Computed values

According to HSE06, Ca1 K2 O4 Ti1 (Pmn2<sub>1</sub>, orthorhombic) has a calculated direct gap E<sub>g</sub>^dir of 5.08 eV and a calculated band gap with SOC of 5.03 eV.
At the HSEsol level, Mg1 P2 (Pna2<sub>1</sub>, orthorhombic) shows a calculated direct gap E<sub>g</sub>^dir of 2.24 eV, a mass density of 2.10 g/cm^3 and an energy above the convex hull of competing phases of 73 meV/atom.
At the HSE06 level, C<sub>7</sub>H<sub>6</sub>N<sub>2</sub>O<sub>3</sub> (P2<sub>1</sub>/c, monoclinic) shows a calculated direct gap E<sub>g</sub>^dir of 2.93 eV and a calculated band gap with SOC of 2.91 eV.
At the HSE06 level, wurtzite ZnSe (P63mc) shows a calculated direct gap E<sub>g</sub>^dir of 2.46 eV, a calculated band gap with SOC of 2.32 eV and a calculated minimum vertical band gap in the presence of SOC of 2.32 eV. When it is measured, the band gap is 2.8 eV (wurtzite, 300 K, direct) and the band gap is 2.83 eV (wurtzite).
At the HSE06 level, Ca1 Hf4 N6 (Cmcm, orthorhombic) shows a calculated direct gap E<sub>g</sub>^dir of 1.60 eV, a mass density of 9.99 g/cm^3 and an energy above the convex hull of competing phases of -3 meV/atom.
At the HSE06 level, Cr2 Hf1 Mn1 S6 (R3, rhombohedral) shows a calculated direct gap E<sub>g</sub>^dir of 1.83 eV and a calculated band gap with SOC of 1.36 eV.
According to r²SCAN, Ce1 Mg1 S5 Sr2 (Cmc2<sub>1</sub>, orthorhombic) has a calculated direct gap E<sub>g</sub>^dir of 1.08 eV.
According to HSE06, Li3 N2 Y1 (Ia-3, cubic) has a calculated direct gap E<sub>g</sub>^dir of 3.33 eV, a calculated band gap with SOC of 3.02 eV, a mass density of 3.24 g/cm^3 and an energy above the convex hull of competing phases of 9 meV/atom.
According to HSE06, C<sub>8</sub>H<sub>4</sub>Br<sub>2</sub>O<sub>2</sub> (C2/c, monoclinic) has a calculated direct gap E<sub>g</sub>^dir of 4.69 eV and a calculated band gap with SOC of 4.59 eV.
According to HSE06, CsNaMg2Sb2 (P4mm) has a calculated direct gap E<sub>g</sub>^dir of 1.50 eV, a calculated band gap with SOC of 1.21 eV and a calculated minimum vertical band gap in the presence of SOC of 1.29 eV.
According to HSE06, N3 O2 P1 Si1 Th1 (P2<sub>1</sub>/c, monoclinic) has a calculated direct gap E<sub>g</sub>^dir of 5.00 eV.
At the HSE06 level, F6 K1 Tl2 V1 (P2<sub>1</sub>/c, monoclinic) shows a calculated direct gap E<sub>g</sub>^dir of 3.58 eV and a calculated band gap with SOC of 3.53 eV.